DFT results

langbeinite-type Cs2Ni2Mo3O12 (temperature: 300) was studied in Boltzmann equation in r²SCAN+U (remark: without scattering by spins), where its mean lattice thermal conductivity at 300 K by the Boltzmann equation in r2SCAN+U equals 0.89 W/(m K), its lattice thermal conductivity in its worst direction at 300 K by the Boltzmann equation in r2SCAN+U equals 0.89 W/(m K) and its ratio of the best direction's lattice thermal conductivity to the worst's at 300 K by the Boltzmann equation in r2SCAN+U equals 1.00. LiFe2CrRh2O8 in P43212, No. 96 (temperature: 300, grain: 50) was studied in Boltzmann equation in r²SCAN+U (remark: without scattering by spins), where its mean lattice thermal conductivity at 300 K by the Boltzmann equation in r2SCAN+U equals 22.49 W/(m K), its lattice thermal conductivity in its worst direction at 300 K by the Boltzmann equation in r2SCAN+U equals 22.00 W/(m K), its ratio of the best direction's lattice thermal conductivity to the worst's at 300 K by the Boltzmann equation in r2SCAN+U equals 1.07 and its mean lattice thermal conductivity in r2SCAN+U at 300 K in grains of 50 nm equals 5.1 W/(m K). Within Boltzmann equation in r²SCAN+U, AgCu3O2 in R-3m, No. 166 (temperature: 300) is found to have a mean lattice thermal conductivity at 300 K by the Boltzmann equation in r2SCAN+U of 2.47 W/(m K), a lattice thermal conductivity in its worst direction at 300 K by the Boltzmann equation in r2SCAN+U of 2.10 W/(m K), a ratio of the best direction's lattice thermal conductivity to the worst's at 300 K by the Boltzmann equation in r2SCAN+U of 1.53, a mean width of the phonons, as a share of their frequency, at 300 K by the Boltzmann equation in r2SCAN+U of 3.40 % and a share of the lattice thermal conductivity that is tunnelling between modes at 300 K by the Boltzmann equation in r2SCAN+U of 6.97 %.